Within r2SCAN meta-GGA, Pd6GaSb2 in P-62m is found to have a N(EF) of 0.17 per eV per atom.

Ti3TaW in C2/m was studied in r2SCAN meta-GGA, where its N(EF) equals 1.19 per eV per atom.

Within r2SCAN meta-GGA, Mg14ZnSi in P-6m2 is found to have a N(EF) of 0.38 per eV per atom.

LaPd7Bi2 in I4/mmm was studied in r2SCAN meta-GGA, where its N(EF) equals 0.34 per eV per atom.

Within r2SCAN meta-GGA, Ca3Pd3Cu2 in Cmcm is found to have a N(EF) of 0.35 per eV per atom.

Within r2SCAN meta-GGA, Mg16GaAl12 in Cm is found to have a N(EF) of 0.35 per eV per atom.

Sc4HfZr3 in Pmn21 was studied in r2SCAN meta-GGA, where its N(EF) equals 1.22 per eV per atom.

Pd5PtCu6 in C2/m was studied in r2SCAN meta-GGA, where its N(EF) equals 0.43 per eV per atom.